Calculations on LuCo2GeSi in P4/nmm with DFT-r2SCAN yield a unit cell volume of 144.4 Å³ and a number of formula units Z of 2. With r2SCAN+rVV10, we obtain for CsAg$_2$TaSe$_4$ in Ama2, orthorhombic a unit cell volume of 979.5 Å³, a number of atoms in the cell of 32 and a volume per atom of 30.61 Å³. Calculations on Cu2Sb-type manganese aluminum germanide in P4/nmm, tetragonal with DFT-r2SCAN yield a unit cell volume (Z = 2) of 88.98 Å³. With PBE0, we obtain for Sr$_4$PBiO in I4mm, tetragonal a unit cell volume (Z = 2) of 411.1 Å³. Calculations on LiSe in P-1, triclinic with DFT-HSE06 yield a unit cell volume of 84.02 Å³, a number of atoms in the cell of 4 and a volume per atom of 21.01 Å³. Calculations on NiCu$_2$Al$_3$ in P4/mmm, tetragonal with EAM (force field) (remark: doubtful: it relaxed to a cell whose proportions differ from the given one's by over 8%) yield a unit cell volume of 86.96 Å³ and a number of atoms in the cell of 6. With DFT-r2SCAN, we obtain for OsNF$_5$ in P-1, triclinic a unit cell volume of 205.5 Å³, a number of atoms in the cell of 14 and a volume per atom of 14.68 Å³. Calculations on RePt$_2$Au$_2$ in P-3m1, trigonal with DFT-r2SCAN yield a unit cell volume (Z = 1) of 80.00 Å³. With vdW-DF3-opt2, we obtain for Ti$_4$C$_2$PSe in P-6m2, hexagonal a unit cell volume of 102.8 Å³, a number of atoms in the cell of 8 and a volume per atom of 12.85 Å³. With DFT-r2SCAN, we obtain for ScMg$_8$Pd$_6$ in R-3, rhombohedral a unit cell volume (hexagonal axes) of 850.5 Å³ and a number of formula units Z of 3. Calculations on Pb$_2$Fe$_2$O$_5$ in Fdd2, orthorhombic with r2SCAN+U yield a unit cell volume (72 atoms) of 1165 Å³. Calculations on ordered In$_{0.6}$Al$_{0.4}$P in P4/mmm, tetragonal with PET-OMat-S (machine-learned potential) yield a unit cell volume (10 atoms) of 210.7 Å³.